1. ZnSc2O4 (Fd-3m), at 600 K: r2SCAN cubic anharmonicity of the forces at classical thermal amplitudes as a percentage of the harmonic term 23, Γ_4ph as a percentage of Γ_total for heat-carrying phonons 10, percentage contribution of tunneling to thermal conductivity 10
2. Co2ZnB (C2/m, No. 12): r2SCAN ρλ along the worst axis 31.3 ×10⁻¹⁶ Ω m²